Computed values

derived from G0W0@HSE06 gives RbTlTeBr$_6$ in F$\bar{4}$3m (start: HSE06) a widening of HSE06's gap by G0W0 of 0.87 eV.